Simulation summary

crystal	symmetry	theory	result
B2 AuTm	-	r2SCAN	cell volume (2 atoms) 45.06 Å³; volume per atom 22.53 Å³
Ta3Ir5	Amm2	MS-PBEl	unit cell volume 242.2 Å³; number of formula units Z 2
ZnAu	P63/mmc, #194	PBE	conventional cell volume (4 atoms) 76.72 Å³; volume per atom 19.18 Å³
Fe2Sc2B2C	C2/m, #12	r2SCAN	unit cell volume 160.2 Å³; number of atoms in the cell 14
C24H16Mo3N4O9	C2, #5	r2SCAN+rVV10	unit cell volume 1279 Å³; number of atoms in the cell 112; volume per atom 11.42 Å³
Mo5WTa2	I4/mmm, #139	PBEsol	unit cell volume 253.8 Å³; number of formula units Z 2
In2Au3Pd2	C2/m, #12	r2SCAN	volume of the unit cell (14 atoms) 247.3 Å³
Mo5Ti2Ta	I4/mmm, #139	PET-OMAD-S (machine-learned potential)	conventional cell volume 248.8 Å³; number of atoms in the cell 16
InScYN3	Imm2, #44	r2SCAN+D3(BJ)-ATM	cell volume V (12 atoms) 153.9 Å³; volume per atom 12.82 Å³
HfP2	Pnma, #62	r2SCAN+rVV10	unit-cell volume 195.2 Å³; number of formula units Z 4
In5Al2As4Bi3	R3m	r2SCAN	cell volume (hexagonal axes) 1295 Å³; number of formula units Z 3
NiCu3O4	Fmmm, #69	r2SCAN	cell volume V (Z = 4) 335.2 Å³; volume per atom 10.47 Å³
CdScPdNi	F-43m	r2SCAN	cell volume 259.8 Å³; number of atoms in the cell 16
ordered Ge0.375Si0.625	I-42m, #121	SevenNet-0 (machine-learned potential)	conventional cell volume 344.2 Å³; number of atoms in the cell 16
GaRuMn2	P4/mmm, #123	PBEsol	unit cell volume (4 atoms) 51.49 Å³
Nb2KCl9	P63/mmc, #194	r2SCAN+rVV10	unit cell volume 716.2 Å³; number of formula units Z 2
SnZnSr	P63/mmc, #194	r2SCAN+SOC	unit cell volume 169.1 Å³; number of formula units Z 2
CuNi2Sc3	P-3m1, #164	HISS	conventional cell volume 194.2 Å³; number of atoms in the cell 12; volume per atom 16.19 Å³
Ga2CdHg4Te8	I-4m2, #119	r2SCAN+rVV10	unit cell volume (Z = 2) 993.0 Å³
MgIn2S4	P4122	r2SCAN+rVV10	volume of the conventional unit cell (Z = 4) 615.7 Å³
BiSrSb2	P4/mmm, #123	r2SCAN+rVV10	unit cell volume 118.8 Å³; number of formula units Z 1; volume per atom 29.70 Å³
MgZnO2	P3m1	MACE-MPA-0 (machine-learned potential)	unit cell volume 147.3 Å³; number of atoms in the cell 12
α-FeBiO3	-	revTPSS	cell volume V (hexagonal axes) 368.7 Å³; number of formula units Z 6
Mo3ZrSe6Te2	P3m1, #156	r2SCAN+rVV10	cell volume V 274.0 Å³; number of atoms in the cell 12